DFT-r2SCAN gives Pt2AgAu3 in Amm2 a crystal density of 18.04 g/cm³, an energy above the lowest-energy combination of other phases of 65 meV/atom, a cohesive energy of 4.06 eV/atom and a density of states at the Fermi energy of 0.30 per eV per atom.